Bi2S3, 2D sheet, parallel bilayer, S-on-S stacking / rev-vdW-DF2 / binding energy per unit area between the two layers: 0.163 J/m2
KCrSe2O8 (space group C2/m, monoclinic) / a test of r²SCAN's magnetic order (no splitting calculated) / average altermagnetic splitting ⟨ΔE⟩ from HSE06: 0.000 eV
MgCdSe2 (space group P3m1), on the lattice of MgZnSe2 / LDA+SOC / electron effective mass: 0.13 m0
r-BN (space group R3m), sheet, 2 layers / r²SCAN+rVV10 / cleavage energy Ecl: 0.39 J/m2
rutile OsO2 / r²SCAN / lowest ω_opt(Γ) (< 0 if imaginary): 162.4 cm^-1
ThTe (space group P-6m2, hexagonal) / r²SCAN / E_hull (compound itself excluded from the hull): -53 meV atom⁻¹ / electronic density of states at the Fermi level N(EF): 0.31 per eV per atom
FeBaSiO4 (space group Cc, monoclinic) / r²SCAN+U / theoretical band gap: 2.48 eV
Be2Mn (space group P63/mmc, hexagonal) / r²SCAN / D_calc: 4.32 g/cm^3 / cohesive energy of the solid: 3.84 eV atom⁻¹ / electronic density of states at the Fermi level N(EF): 0.14 per eV per atom; vs lab value: density = 4.494 g/cm³ (X-ray density)
MnSr2SiF2 (space group P63/mmc, hexagonal) / r²SCAN / formation energy per atom: -2.20 eV atom⁻¹
AlGaScN3 (space group P3m1, trigonal) / GGA-PBE / electron effective mass: 0.47 m0
Zn3Hf (space group I4/mmm, tetragonal), using the HfAl3 cell parameters / RPBE / density of states within about 0.2 eV of the Fermi energy: 0.922 states/eV per atom / mean carrier speed at the Fermi energy: 4.305 10⁵ m/s
InBN2 (space group P-4m2, tetragonal), (110) in-plane biaxial strain of -0.5% / GGA-PBEsol / bulk modulus: 225 GPa
PbHgF3 (space group I4/mmm) / r²SCAN+rVV10 / D_calc: 9.32 g/cm^3 / E_hull (compound itself excluded from the hull): 52 meV atom⁻¹ / cohesive energy of the solid: 3.35 eV atom⁻¹
W2Ta (space group I4/mmm, tetragonal) / EAM (force field) / C44: 132.8 GPa / Poisson's ratio from the Hill-averaged bulk and shear moduli: 0.301 / longitudinal wave speed cL in a polycrystal: 4.787 km/s / polycrystalline transverse sound velocity: 2.555 km/s / Debye temperature (elastic): 334.1 K
Ga3RhLa (space group I4mm, tetragonal) / r²SCAN / lowest ω_opt(Γ) (< 0 if imaginary): 70.21 cm^-1
Mn2Zr (space group P63/mmc, hexagonal) / r²SCAN / D_calc: 6.70 g/cm^3 / E_hull (compound itself excluded from the hull): -81 meV atom⁻¹ / cohesive energy of the solid: 4.22 eV atom⁻¹ / electronic density of states at the Fermi level N(EF): 0.49 per eV per atom
ordered CuIn0.5Ga0.5O2 (space group R-3m, rhombohedral) / HSEsol / theoretical minimum vertical band gap: 2.938 eV
Gd2CuGe6 (space group C2/m) / r²SCAN+rVV10 / largest local moment: 7.08 μ_B / spontaneous magnetization: 0.00 T / Fermi-level spin polarization magnitude: 0.0 % / energy advantage of parallel spin alignment over the best alternative arrangement: -8 meV per magnetic atom
Tl9Te7 (space group C2/m, monoclinic) / r²SCAN+rVV10 / volume: 32.4 Å3/atom
Ti2GaNaO2 (space group P-6m2, hexagonal) / r²SCAN (remark: the magnetic order is undecided) / net spin moment: 0.24 μB/atom
GaIn2N3 (space group P-3m1, trigonal) / GGA-PBEsol (remark: without LO-TO splitting) / highest optical phonon frequency at Γ: 558 cm^-1
D022 Al3Ta (space group I4/mmm, tetragonal) / r²SCAN (remark: doubtful) / ρ(300 K): 23.0 μΩ cm; vs lab value: resistivity = 141.9 μΩ cm
scheelite VErO4 / r²SCAN (remark: 4f moments left out) / net spin moment: 0.00 μB/atom
NiAl (B2) at Al richness 0.15 / PBE (five facets) / area fraction of the dominant facets: 98.3 %